DFT-r2SCAN run on Fe₄Pd₃Pt₂ (Imm2) (remark: doubtful: the cells may differ in a second way, such as a distortion that only some of them made, so their differences needn't come from the stated change; another spin order may be lower) finished: magnetic moment per formula unit = 14.40 μB
DFT-r2SCAN run on Mn₂SeO₄ (Fddd) finished: total magnetic moment = 0.00 μB/formula unit
r2SCAN+rVV10 run on AlAsO₃ (R3̄) finished: net magnetic moment = 0.00 μB per formula unit
r2SCAN+rVV10 run on RbAlTi2N4 (R-3m) finished: M_tot per f.u. = 0.00 μB